Computed values

[r2SCAN+rVV10] Li1 Tb1 Te2 (P-3m1): conventional cell volume (Z = 1) = 113.4 Å³, volume per atom = 28.34 Å³
[PET-MAD-S 1.6 (machine-learned potential)] O5 Ta2 (Cmmm): volume of the unit cell (14 atoms) = 193.0 Å³
[MS-PBEl] Al1 Au1 Cu1 Zn1 (P4mm): cell volume (4 atoms) = 56.94 Å³
[PW91] ZrS2 (P42/nmc): volume of the conventional unit cell = 124.5 Å³, number of formula units Z = 2
[optB88-vdW] Ag1 Au1 Cs2 Te2 (P-6m2): unit cell volume (Z = 1) = 228.9 Å³, volume per atom = 38.15 Å³
[PET-OMAD-S (machine-learned potential)] La1 P2 Ru2 (I4/mmm): cell volume V = 170.7 Å³, number of atoms in the cell = 10, volume per atom = 17.07 Å³
[SevenNet-0 (machine-learned potential)] Al1 Co1 Mn1 Rh1 (F-43m): unit cell volume (Z = 4) = 207.4 Å³
[PET-OMAD-S (machine-learned potential)] Ga2GeSe (I-42d): unit cell volume (Z = 4) = 377.0 Å³
[LDA] tetragonal WSi2 (I4/mmm): unit cell volume = 78.84 Å³, number of formula units Z = 2
[TPSS] Cs2 O3 Pb1 (Cmc2_1): cell volume = 560.4 Å³, number of formula units Z = 4
[PET-OMAD-S (machine-learned potential)] MoWO4 (Pc): cell volume V = 131.7 Å³, number of formula units Z = 2
[PET-MAD-S 1.6 (machine-learned potential)] Y6InGaC2 (Fm-3m): volume of the unit cell = 929.6 Å³, number of formula units Z = 4
[r2SCAN] Au1 Ga3 Pd4 Sr2 (P-4m2): unit cell volume = 202.7 Å³, number of formula units Z = 1
[PBEsol] Y2In2Se (C2/m): cell volume V = 247.8 Å³, number of atoms in the cell = 10
[PET-OMat-S (machine-learned potential)] ordered Ta0.75Nb0.25Mo (P4/mmm): unit cell volume = 135.0 Å³, number of atoms in the cell = 8
[PBEsol] L10 VIr (P4/mmm): conventional cell volume (2 atoms) = 26.98 Å³
[r2SCAN] CsSc2Se3 (P-3m1): conventional cell volume = 156.1 Å³, number of formula units Z = 1, volume per atom = 26.01 Å³
[r2SCAN] K2 Mg1 S1 Se3 Zr1 (Pm): conventional cell volume = 203.6 Å³, number of atoms in the cell = 8
[r2SCAN+rVV10] KSbS2 (C2/c): cell volume V = 458.4 Å³, number of formula units Z = 4
[PBEsol] C3 Si1 Ta1 V1 (P3m1): cell volume V (6 atoms) = 70.92 Å³
[vdW-DF3-opt1] Al7 Co2 Nb2 Ta1 (Cm): volume of the unit cell = 355.1 Å³, number of atoms in the cell = 24
[r2SCAN+D3(BJ)-ATM] As1 Ga1 In5 N1 P4 (R3): unit-cell volume (hexagonal axes, 36 atoms) = 826.6 Å³
[r2SCAN] Ag5 La1 Mg4 (P4/mmm): volume of the conventional unit cell = 196.9 Å³, number of formula units Z = 1
[r2SCAN+U+rVV10] Cl6 Ir1 K1 Ni1 (P312): cell volume V = 226.3 Å³, number of formula units Z = 1